First-principles data

PbB4O7 (lead tetraborate) [Pmn2_1, #31] was studied in BLYP, where its unit cell volume (Z = 2) equals 217.9 Å³ and its volume per atom equals 9.080 Å³.

Sn2 Te3 [R-3m, #166] was studied in r²SCAN+rVV10 (remark: doubtful: it relaxed to a cell whose proportions differ from the given one's by over 8%), where its unit cell volume (hexagonal axes, 30 atoms) equals 980.6 Å³.

Within DFT (r2SCAN), Th2RuSi3 [Imm2] is found to have a unit cell volume of 247.0 Å³ and a number of formula units Z of 2.

C1 Li1 Mn1 [P4/nmm, #129] was studied in DFT (PBEsol), where its unit cell volume equals 60.66 Å³ and its number of atoms in the cell equals 6.

Cu2ZnSnSe4 (copper zinc tin selenide) [P-42m, #111] was studied in WC, where its unit cell volume (Z = 1) equals 187.2 Å³.

Within DFT (PBEsol), N2 S1 Zr2 [I4/mmm, #139] is found to have a unit cell volume of 202.4 Å³ and a number of formula units Z of 2.

Ir1 Os1 Si1 Ta1 [C2/m, #12] was studied in DFT (r2SCAN), where its unit cell volume (Z = 4) equals 234.9 Å³ and its volume per atom equals 14.68 Å³.

Br1 H1 O1 Rb2 [P2_1/m, #11] was studied in DFT (r2SCAN), where its unit cell volume equals 264.0 Å³, its number of atoms in the cell equals 10 and its volume per atom equals 26.40 Å³.

Ca1 Cd1 O6 Te1 Zn1 [R3, #146] was studied in DFT (PBEsol), where its unit cell volume (hexagonal axes, Z = 3) equals 374.2 Å³.

Within r²SCAN+rVV10, As8 Be7 Mg5 [Pm, #6] is found to have a unit cell volume (Z = 1) of 329.0 Å³ and a volume per atom of 16.45 Å³.

Within DFT (r2SCAN), MnNi2 [I41/amd] is found to have a unit cell volume of 276.2 Å³ and a number of atoms in the cell of 24.

Within DFT (LDA), InF3 (indium trifluoride) [R-3c, #167] (remark: doubtful: it relaxed to a cell whose proportions differ from the given one's by over 8%) is found to have a unit cell volume (hexagonal axes, Z = 6) of 314.1 Å³ and a volume per atom of 13.09 Å³.

B1 Cl2 Hf2 [P-3m1, #164] was studied in r²SCAN+rVV10, where its unit cell volume equals 93.05 Å³ and its number of formula units Z equals 1.

Within DFT (PBEsol), B2 CaCd [Pm-3m] is found to have a unit cell volume of 53.71 Å³ and a number of atoms in the cell of 2.

Within DFT (r2SCAN), Heusler Pd2HfIn is found to have a unit cell volume of 280.5 Å³, a number of formula units Z of 4 and a volume per atom of 17.53 Å³.

Within rMS-RPBEl, Ca3 O1 Si1 [Pm-3m, #221] is found to have a unit cell volume of 108.6 Å³ and a number of formula units Z of 1.

Within MACE-MPA-0 (machine-learned potential), ErAs [Fm-3m] (remark: not the ground state) is found to have a unit cell volume of 192.4 Å³ and a number of formula units Z of 4.

Within DFT (PBE), FeBe [Pm-3m] is found to have a unit cell volume of 18.38 Å³ and a number of formula units Z of 1.

Within DFT (PBEsol), Mo3 W1 [Pmma, #51] is found to have a unit cell volume of 123.6 Å³, a number of formula units Z of 2 and a volume per atom of 15.45 Å³.

Mg3 S2 Se1 [Immm, #71] was studied in DFT (r2SCAN), where its unit cell volume (12 atoms) equals 222.7 Å³.

Within r²SCAN+rVV10, Nb2O5 [C2] is found to have a unit cell volume of 154.0 Å³ and a number of atoms in the cell of 14.

Be1 Ca2 Mo1 N4 [I-4, #82] was studied in r²SCAN+rVV10, where its unit cell volume equals 205.0 Å³ and its number of formula units Z equals 2.

Within r²SCAN+rVV10, Th3P4-type Th3As4 is found to have a unit cell volume of 698.3 Å³ and a number of atoms in the cell of 28.

Within revPBE, BaSrTi2O6 [Amm2] is found to have a unit cell volume (20 atoms) of 264.9 Å³.